When lutetium tellurate (Lu2TeO6) in P21/c is calculated with r²SCAN+rVV10, the unit cell volume (Z = 2) is 236.3 Å³ and the volume per atom is 13.13 Å³.
We ran DFT (r2SCAN) on RuCo2NiPtAl5 in Amm2 and found that its unit cell volume is 249.1 Å³, its number of formula units Z is 2 and its volume per atom is 12.45 Å³.
We ran SevenNet-0 (machine-learned potential) on LaCN2F in Cmcm and found that its conventional cell volume is 269.4 Å³ and its number of atoms in the cell is 20.
When Ga2SeS in P2/m is calculated with rVV10, the unit cell volume is 193.3 Å³ and the number of formula units Z is 2.
We ran r²SCAN+rVV10 on FeIn2Se3S in P1 and found that its unit cell volume is 1406 Å³, its number of formula units Z is 8 and its volume per atom is 25.11 Å³.
We ran DFT-PBE on NiCoIn in P63/mmc and found that its unit cell volume is 84.79 Å³ and its number of atoms in the cell is 6.
When calcium magnesium silicide (CaMgSi) in Pnma is calculated with DFT (r2SCAN), the volume of the conventional unit cell (Z = 4) is 272.4 Å³.
When Co5Ge in Cmmm is calculated with BEEF-vdW, the cell volume (12 atoms) is 136.5 Å³.
When CdZnSSe in Pmm2 is calculated with DFT-PBEsol, the unit cell volume is 93.63 Å³ and the number of formula units Z is 1.
When ScMn6Ge6 in P6/mmm is calculated with PET-OMat-S (machine-learned potential), the unit cell volume is 184.3 Å³ and the number of atoms in the cell is 13.
When KYSn4S10 in C2/m is calculated with r²SCAN+rVV10, the conventional cell volume (Z = 4) is 1652 Å³ and the volume per atom is 25.81 Å³.
We ran r²SCAN+rVV10 on Rb2GeOTeSe in C2/m and found that its unit cell volume (24 atoms) is 772.3 Å³.
We ran r²SCAN+rVV10 on Ta2CoNiSi4 in Pm and found that its cell volume V (8 atoms) is 102.8 Å³.
When dithallium selenide (Tl2Se) in P-3m1 is calculated with HSEsol, the unit cell volume (Z = 1) is 93.96 Å³.
When ottemannite ditin trisulfide in Pnma is calculated with hybrid DFT (HSE06), the unit cell volume (20 atoms) is 506.0 Å³.
We ran SOGGA11 on Ba2RuPdZn in Imm2 and found that its volume of the unit cell (10 atoms) is 261.1 Å³.